{"compound": "glassy (SiO2)0.71(B2O3)0.148(Al2O3)0.142", "method": "r2SCAN+rVV10", "remark": "a learned potential made the glass", "density [g/cm³]": 2.203, "Young's modulus [GPa]": 58.123, "mean coordination of the cations": 3.804, "mean bond length [Å]": 1.604, "formation energy [eV/atom]": -2.893}
{"compound": "Fm-3m ErAs(100) on F-43m AlAs(100)", "method": "r2SCAN+rVV10 with HSE06 band edges", "remark": "this method failed a lab check: a barrier's change between two metals on one substrate; 4f levels left out", "electron barrier [eV]": 1.61, "hole barrier [eV]": 0.37}
{"compound": "triclinic Ca2CuIrO6", "space_group": "P-1, triclinic", "method": "r2SCAN meta-GGA", "bulk modulus [GPa]": 121}
{"compound": "tetragonal YTaGa", "space_group": "P4/nmm, tetragonal", "method": "r2SCAN meta-GGA", "mean Bader basin volume (Y) [Å³]": 17.3, "mean Bader basin volume (Ta) [Å³]": 20.0, "mean Bader basin volume (Ga) [Å³]": 28.0}
{"compound": "Ra2ScReO6", "space_group": "Fm-3m", "method": "r2SCAN meta-GGA", "field gradient Vzz (O) [×10²¹ V/m²]": 4.24, "field gradient's asymmetry (O)": 0.07, "quadrupole coupling size (O) [MHz]": 2.62, "highest NQR line (O) [MHz]": 0.786}
{"compound": "β-BiI", "method": "r2SCAN+rVV10", "hole mass (at 2° from a) [m_e]": 0.52, "hole mass (along b) [m_e]": 0.55, "hole mass (at 2° from the normal to the ab plane) [m_e]": 10}
{"compound": "monoclinic Ba2Pt6SbP", "space_group": "C2/m, monoclinic", "method": "r2SCAN meta-GGA", "calculated band gap [eV]": 0.0}
{"compound": "tetragonal SrS3", "space_group": "P-421m, tetragonal", "method": "PET-OMat-S (machine-learned potential)", "lowest optical phonon at the zone centre (negative if imaginary) [cm⁻¹]": 71.71}